PET-OMAD, quasi-harmonic to first order, at constant pressure (on a structure that the potential relaxed and DFT didn't) predicts that IrBi2 (P21/c) has a molar heat capacity C$_p$ at room temperature using a machine-learning force field of 74.1 J/(mol K).

PET-OMAD, quasi-harmonic to first order, at constant pressure (on a structure that the potential relaxed and DFT didn't) predicts that TaSb (P-6m2) has a molar heat capacity C$_p$ at room temperature using a machine-learning force field of 48.0 J/(mol K).

a learned potential, quasi-harmonic to first order, at constant pressure, on a structure that the potential relaxed and DFT didn't predicts that Nd$_4$ON$_3$ (Pm$\bar{3}$m, no. 221) has a molar heat capacity C$_p$ at room temperature using a machine-learning force field of 179.2 J/(mol K).

a learned potential, quasi-harmonic to first order, at constant pressure, on a structure that the potential relaxed and DFT didn't gives Zn$_{17}$V$_6$O$_{32}$ (P$\bar{1}$, no. 2) a molar heat capacity C$_p$ at room temperature using a machine-learning force field of 1089 J/(mol K).

a learned potential, quasi-harmonic to first order, at constant pressure, on a structure that the potential relaxed and DFT didn't gives Ce$_4$Rh$_3$ (I$\bar{4}$3d, no. 220) a molar heat capacity C$_p$ at room temperature using a machine-learning force field of 173.6 J/(mol K).

a learned potential, quasi-harmonic to first order, at constant pressure, on a structure that the potential relaxed and DFT didn't predicts that La$_3$NbSb$_5$ (P6$_3$/mcm, no. 193) has a molar heat capacity C$_p$ at room temperature using a machine-learning force field of 225.0 J/(mol K).

a learned potential, quasi-harmonic to first order, at constant pressure, on a structure that the potential relaxed and DFT didn't predicts that neodymium orthoborate (NdBO3) (Pnma, no. 62) has a molar heat capacity C$_p$ at room temperature using a machine-learning force field of 84.0 J/(mol K).

a learned potential, quasi-harmonic to first order, at constant pressure, on a structure that the potential relaxed and DFT didn't gives Y$_2$Ni$_2$Sn (Immm, no. 71) a molar heat capacity C$_p$ at room temperature using a machine-learning force field of 122.0 J/(mol K).

PET-OMAD, quasi-harmonic to first order, at constant pressure, on a structure that the potential relaxed and DFT didn't predicts that CaAuCd (P$\bar{6}$2m, no. 189) has a molar heat capacity C$_p$ at room temperature using a machine-learning force field of 75.3 J/(mol K).

a learned potential, quasi-harmonic to first order, at constant pressure, on a structure that the potential relaxed and DFT didn't predicts that TbPd2AsP (I4mm) has a molar heat capacity C$_p$ at room temperature using a machine-learning force field of 122.0 J/(mol K).

PET-MAD, quasi-harmonic to first order, at constant pressure (on a structure that the potential relaxed and DFT didn't) gives GeTa$_4$O$_{12}$ (I$\bar{4}$, no. 82) a molar heat capacity C$_p$ at room temperature using a machine-learning force field of 318 J/(mol K).

PET-OMat, quasi-harmonic to first order, at constant pressure (on a structure that the potential relaxed and DFT didn't) predicts that MgNi$_4$O$_5$ (I4/m, no. 87) has a molar heat capacity C$_p$ at room temperature using a machine-learning force field of 207 J/(mol K).

PET-OMAD, quasi-harmonic to first order, at constant pressure (on a structure that the potential relaxed and DFT didn't) gives NaTlBi$_2$ (P4/mmm, no. 123) a molar heat capacity C$_p$ at room temperature using a machine-learning force field of 103.6 J/(mol K).

a learned potential, quasi-harmonic to first order, at constant pressure, on a structure that the potential relaxed and DFT didn't gives Nd$_4$Cu$_3$Sb$_4$As$_4$ (P$\bar{4}$2m, no. 111) a molar heat capacity C$_p$ at room temperature using a machine-learning force field of 369 J/(mol K).

a learned potential, quasi-harmonic to first order, at constant pressure, on a structure that the potential relaxed and DFT didn't predicts that LuIr$_2$In (Fm$\bar{3}$m, no. 225) has a molar heat capacity C$_p$ at room temperature using a machine-learning force field of 97.6 J/(mol K).

a learned potential, quasi-harmonic to first order, at constant pressure, on a structure that the potential relaxed and DFT didn't predicts that NaAgS (Cmcm, no. 63) has a molar heat capacity C$_p$ at room temperature using a machine-learning force field of 73.5 J/(mol K).